AgTaWMo (Pmmm, orthorhombic); HSEsol; cell volume V (4 atoms) 64.47 Å³; volume per atom 16.12 Å³
Ba2V2Te2O11 (P2_1/m, monoclinic); r²SCAN0; cell volume V 548.8 Å³; number of formula units Z 2
BaPbZrSnO6 (Pmmm); DFT (PBEsol); cell volume V 141.4 Å³; number of atoms in the cell 10
CaBi2S3O (Cm, monoclinic); SevenNet-l3i5 (machine-learned potential); conventional cell volume 356.1 Å³; number of atoms in the cell 14
MgZn4S2Se3 (R3m); DFT (r2SCAN); conventional cell volume (hexagonal axes, 30 atoms) 662.8 Å³
ZrSSe (P3m1, trigonal); DFT-LDA; volume of the conventional unit cell 136.8 Å³; number of formula units Z 2
B2 AlRu (Pm-3m); RPBE; volume of the unit cell (Z = 1) 27.68 Å³
YAgAl2 (Cmcm); DFT (r2SCAN); cell volume V 315.2 Å³; number of formula units Z 4; volume per atom 19.70 Å³